Computed values

| compound | space group | case | functional | result |
|---|---|---|---|---|
| BaVN2 | Cmce, orthorhombic | (0 1 0) surface, top layer Ba, then N, from the bulk band edges | hybrid DFT (HSE06) | conduction band minimum below the vacuum level 0.6 eV |
| La6RuIr2Pt | R3, rhombohedral | - | DFT (r2SCAN) | ΔH_f -0.7 eV atom⁻¹ |
| NiCoTeO6 | P42nm, tetragonal | - | r2SCAN+U | avg. Bader vol. (Ni) 7.9 Å3; avg. Bader vol. (Co) 7.0 Å3; avg. Bader vol. (Te) 8.8 Å3; avg. Bader vol. (O) 11.1 Å3 |
| Cs6AlSb3 | P21/m, monoclinic | - | hybrid DFT (HSE06) | calculated min. direct gap 1.42 eV; calculated E_g (with SOC) 1.21 eV; calculated direct band gap with SOC 1.36 eV |